First-principles data

formula & symmetry & functional & remark & result \\
\hline
Sn2Pt2S6TeSe & Cm & rVV10 & doubtful: it relaxed to a cell whose proportions differ from the given one's by over 8% & cell volume V 544.5 Å³; number of atoms in the cell 24 \\
Sb4Se4TeS & C2/m & r²SCAN+D3(BJ) & - & cell volume V 549.7 Å³; number of atoms in the cell 20 \\
Ho$_{4}$PdGa$_{12}$ intermetallic & No. 229 & r2SCAN & - & cell volume V 620.5 Å³; number of formula units Z 2 \\
AlGa$_{2}$ZnIr$_{2}$Ti$_{3}$ & No. 38 & optB88-vdW & - & cell volume V 275.4 Å³; number of formula units Z 2; volume per atom 15.30 Å³ \\